First-principles data

compound & symmetry & theory & remark & result \\
\hline
Sc2Y2BN5 & R3m & DFT-PBEsol & - & unit cell volume (hexagonal axes) 336.7 Å³; number of atoms in the cell 30 \\
Sc4YN5 & R-3m & DFT-PBEsol & - & unit cell volume (hexagonal axes) 352.5 Å³; number of formula units Z 3; volume per atom 11.75 Å³ \\
Co5Li4O9 & C2/m & r2SCAN+U & - & unit-cell volume (36 atoms) 298.8 Å³ \\
hcp Re & - & PET-OMAD-S (machine-learned potential) & - & unit-cell volume (2 atoms) 29.12 Å³ \\
Cd5PbS6 & C2/m & DFT-HSE06 & - & cell volume (Z = 2) 510.4 Å³; volume per atom 21.27 Å³ \\
AuW2Se4 & Fd-3m & DFT-HSE06 & doubtful: the cells may be in different spin or electronic states, so their differences needn't come from the stated change & unit cell volume (56 atoms) 1204 Å³; volume per atom 21.50 Å³ \\
Ni7Ge3 & C2/c & DFT-r2SCAN & - & unit cell volume 458.8 Å³; number of atoms in the cell 40 \\
Pt4Zr3As4 & I-42m & PET-MAD-S 1.6 (machine-learned potential) & - & conventional cell volume 461.1 Å³; number of formula units Z 2 \\
AlB2-type LuB2 & - & optB88-vdW & - & unit cell volume 33.54 Å³; number of atoms in the cell 3; volume per atom 11.18 Å³ \\
CdSr2O3 & Immm & MACE-MPA-0 (machine-learned potential) & - & volume of the conventional unit cell (Z = 2) 193.2 Å³ \\
WSi3C4 & P3m1 & optB88-vdW & - & unit cell volume 89.00 Å³; number of formula units Z 1 \\
PtPdLu4N4 & Cmmm & DFT-r2SCAN & - & unit cell volume (20 atoms) 281.8 Å³ \\
In2Sb4O8BrCl & I4/mmm & SevenNet-l3i5 (machine-learned potential) & - & cell volume 515.7 Å³; number of formula units Z 2; volume per atom 16.11 Å³ \\
Tl2O & R-3m & DFT-r2SCAN & - & conventional cell volume (hexagonal axes) 430.4 Å³; number of atoms in the cell 18 \\
Cd3Bi6Te2Cl8 & C2/m & r2SCAN+rVV10 & - & volume of the conventional unit cell 1144 Å³; number of atoms in the cell 38; volume per atom 30.11 Å³ \\
SrSn2S3 & I4/mmm & PET-OMAD-S (machine-learned potential) & - & unit cell volume (12 atoms) 297.2 Å³ \\
Mo16YO44 & P1 & r2SCAN+U & - & volume of the unit cell (Z = 1) 952.8 Å³; volume per atom 15.62 Å³ \\
SiC & Pm & GFN1-xTB (tight binding) & - & cell volume V 188.1 Å³; number of formula units Z 8 \\
La3Y3P2As4 & C2 & PET-OMat-S (machine-learned potential) & - & unit cell volume 636.7 Å³; number of formula units Z 2; volume per atom 26.53 Å³ \\
AuZr2Hf & P4/mmm & DFT (LDA) & - & volume of the unit cell (Z = 1) 79.96 Å³ \\
Ba2Ag & I4/mmm & DFT-HSE06 & - & unit cell volume (6 atoms) 270.7 Å³ \\
Sn12Cu4Ni8Zr7Sc5 & Pm & DFT-r2SCAN & - & unit cell volume 695.2 Å³; number of atoms in the cell 36 \\
ZnGaAlS2O2 & C2 & r2SCAN+D3(BJ) & - & unit cell volume (14 atoms) 226.2 Å³ \\
HfMoSi & P3m1 & PET-OMAD-S (machine-learned potential) & - & unit cell volume 52.10 Å³; number of formula units Z 1 \\
zinc-blende GaSb & F-43m & DFT (LDA) & - & cell volume 222.2 Å³; number of atoms in the cell 8 \\
InCuNiCo & Pmmm & optB86b-vdW & - & cell volume V (Z = 1) 52.36 Å³; volume per atom 13.09 Å³ \\
Zn3HgS3Te & P3m1 & DFT-r2SCAN & - & volume of the conventional unit cell 186.6 Å³; number of formula units Z 1 \\
Na2Nb3S6Te & P-62m & DFT (LDA) & - & unit cell volume 239.4 Å³; number of atoms in the cell 12; volume per atom 19.95 Å³ \\
Nb7S12 & C2/m & r2SCAN+rVV10 & - & cell volume (38 atoms) 715.9 Å³ \\
Rb2MgCrH6 & P-3m1 & SevenNet-l3i5 (machine-learned potential) & - & unit cell volume (Z = 1) 167.7 Å³; volume per atom 16.77 Å³ \\
Sn2Mo & P6222 & PET-OMat-S (machine-learned potential) & - & cell volume (9 atoms) 179.9 Å³ \\
GeZn4O5 & R3m & SevenNet-0 (machine-learned potential) & - & conventional cell volume (hexagonal axes) 393.0 Å³; number of formula units Z 3 \\